Calculated properties

Y on Cd's site in CdInSbTe in R3m (in the growth that favours it most) was studied in r2SCAN+rVV10 with HSE06 band edges, where its defect formation energy E^f for a mid-gap Fermi level equals 1.18 eV.
The point defect As(Se) in In2TeSe4 in I4/m (at the chemical potential limit most favorable to the defect) was studied in r2SCAN+rVV10 with HSE06 band edges, where its defect formation energy E^f for a mid-gap Fermi level equals 1.30 eV.
Within r2SCAN with HSE06 band edges, Be on B's site in Tb3WO6(BO3) in P63 (in the growth that favours it most) is found to have a defect formation energy E^f for a mid-gap Fermi level of 1.03 eV.
The point defect Co(Sn) in alpha-PbO2-type tin dioxide (at the chemical potential limit most favorable to the defect) was studied in r2SCAN with HSE06 band edges (remark: further charges may be stable), where its defect formation energy E^f for a mid-gap Fermi level equals 2.02 eV.
The point defect Sc(Zr) in m-zirconium dioxide (at the chemical potential limit most favorable to the defect) was studied in r2SCAN with HSE06 band edges, where its defect formation energy E^f for a mid-gap Fermi level equals -0.03 eV.
The point defect N(S) in Ge2SiS4 in P21/c (Wyckoff 4e, fractional coordinates (0.19, 0.62, 0.71), defect formation energy minimized over allowed chemical potentials) was studied in r2SCAN+rVV10 with HSE06 band edges, where its defect formation energy E^f for a mid-gap Fermi level equals 1.56 eV.
The point defect v(O) in MgCrO4 (magnesium chromate) in Cmcm (Wyckoff position 8f (0, 0.25, 0.04), chemical potentials set by the host's decomposition products) was studied in r2SCAN with HSE06 band edges (remark: further charges may be stable), where its defect formation energy E^f for a mid-gap Fermi level equals 1.97 eV.
Within r2SCAN+rVV10 with HSE06 band edges, the point defect S(i) in RbSbS2 in P-1 (at the chemical potential limit most favorable to the defect) (remark: further charges may be stable) is found to have a defect formation energy E^f for a mid-gap Fermi level of 0.79 eV.
Within r2SCAN with HSE06 band edges, the point defect Mn(Mg) in double perovskite strontium magnesium molybdate in I4/m (at the chemical potential limit most favorable to the defect) is found to have a defect formation energy E^f for a mid-gap Fermi level of -2.40 eV.
Within r2SCAN with HSE06 band edges, the point defect F(O) in HgCd2O3 in R-3m (3b position, fractional coordinates 0, 0, 0.5, equilibrated with the material's decomposition products) (remark: further charges may be stable) is found to have a defect formation energy E^f for a mid-gap Fermi level of -0.60 eV.
Si on N's site in P2N6H10S in P21/c (site 4e at 0.01 0.56 0.24, in equilibrium with the phases into which the crystal would decompose) was studied in r2SCAN+rVV10 with HSE06 band edges, where its defect formation energy E^f for a mid-gap Fermi level equals 4.55 eV.
Within r2SCAN with HSE06 band edges, the point defect F(S) in Cu3NbSe2S2 in Cmm2 (at the chemical potential limit most favorable to the defect) is found to have a defect formation energy E^f for a mid-gap Fermi level of 2.05 eV.
Within r2SCAN with HSE06 band edges, the point defect O(i) in orthorhombic calcium zirconate (at the chemical potential limit most favorable to the defect) is found to have a defect formation energy E^f for a mid-gap Fermi level of 2.02 eV.
Within r2SCAN with HSE06 band edges, the point defect v(K) in K5Y2Si4O13F in P21/m (Wyckoff 2e, fractional coordinates (0.3, 0.25, 0.49), defect formation energy minimized over allowed chemical potentials) (remark: further charges may be stable) is found to have a defect formation energy E^f for a mid-gap Fermi level of -0.59 eV.
The point defect H(i) in Sc2(CN2)3 (scandium carbodiimide) in R-3c (at the chemical potential limit most favorable to the defect) was studied in r2SCAN with HSE06 band edges, where its defect formation energy E^f for a mid-gap Fermi level equals 1.20 eV.
The point defect F(O) in YBiO4 in P2/c (4g site at fractional coordinates 0.24, 0.06, 0.57, in equilibrium with the competing phases the host would decompose into) was studied in r2SCAN with HSE06 band edges, where its defect formation energy E^f for a mid-gap Fermi level equals -0.22 eV.